Simulation summary

Within RS-DDH, Hg2Cs2Br2I3Cl (Pm, monoclinic) ([001] axis strained uniaxially by +0.8%) is found to have a computed minimum vertical band gap of 4.098 eV.
Within r2SCAN+U, ScNiAg2F7 (Imm2, orthorhombic) is found to have a conduction-band effective mass along a of 0.60 m0, an electron m* (∥ b) of 0.61 m0 and an effective mass of electrons along the crystallographic c axis of 0.62 m0.
Within r2SCAN+U, SnMnF6(01-12) (R-3, rhombohedral) (terminated by F over 2 F) is found to have a Mn magnetic moment (topmost sites, within atomic spheres) of 4.20 μB.
Ta3HfMg2N6 (C2/m, monoclinic) was studied in DFT-r2SCAN, where its main component V_zz of the EFG tensor at Mg equals -0.36 ×10²¹ V/m², its EFG asymmetry (Mg) equals 0.05, its absolute value of eQV_zz/h at the magnesium nucleus equals 1.75 MHz, its position of the highest-frequency peak in the magnesium NQR spectrum equals 0.526 MHz, its main component V_zz of the EFG tensor at Hf equals 7.68 ×10²¹ V/m² and its EFG asymmetry (Hf) equals 0.36.
Within DFT-r2SCAN, La2Ga2Ge (C2/m) is found to have a CIELAB lightness of 75, a CIELAB a* of 1, a CIELAB b* (+ yellow, − blue) of 1 and a chroma C* of 1.
ZnAu2Ag2Cu (Pmc21, orthorhombic) was studied in DFT-r2SCAN, where its number of electrons in occupied 3d states per Cu atom equals 9.8, its centre of gravity of the occupied Cu 3d states with respect to the Fermi energy equals -2.72 eV, its number of electrons in occupied 4d states per Ag atom equals 9.9, its centre of gravity of the occupied Ag 4d states with respect to the Fermi energy equals -4.91 eV, its number of electrons in occupied 5d states per Au atom equals 9.8 and its centre of gravity of the occupied Au 5d states with respect to the Fermi energy equals -4.84 eV.
Within DFT-r2SCAN, Zn4Mg8Sr (I4/mmm, tetragonal) is found to have a closest Zn–Zn contact distance of 2.76 angstrom, a Mg–Zn nearest-neighbor distance of 2.85 angstrom, a closest Mg–Mg contact distance of 2.97 angstrom and a Sr–Mg nearest-neighbor distance of 3.45 angstrom.
Within r2SCAN+rVV10, EuKS2 (R-3m, rhombohedral) is found to have a reflectance at 450 nm of 16 %, a reflectance at 550 nm of 11 %, a reflectance at 633 nm of 13 % and a reflectance at 650 nm of 13 %.
K6Be4O19C6 (R-3, rhombohedral) was studied in DFT-r2SCAN, where its C–O nearest-neighbor distance equals 1.25 angstrom, its Be–O nearest-neighbor distance equals 1.62 angstrom and its K–O nearest-neighbor distance equals 2.62 angstrom.
Within DFT-HSE06, the (100) surface of Ag2SiS3 (Cmc21) (ending in AgS over SiS, from the bulk band edges) is found to have a surface ionization potential (IP) of 6.25 eV.
Within r2SCAN+U, Sr2Cu(SeO3)2Cl2 (P21/c) is found to have a number of electrons in occupied 3d states per Cu atom of 9.2, a mean energy of the filled copper 3d states measured from the valence band edge of -3.42 eV, a number of electrons in occupied 4p states per Se atom of 2.1, a mean energy of the filled selenium 4p states measured from the valence band edge of -5.06 eV, a number of electrons in occupied 3p states per Cl atom of 5.8 and a mean energy of the filled chlorine 3p states measured from the valence band edge of -1.21 eV.
WSi2 deposited on Ga2AsSb(001) was studied in DFT-r2SCAN, where its areal energy density of the interface equals 1.74 J/m².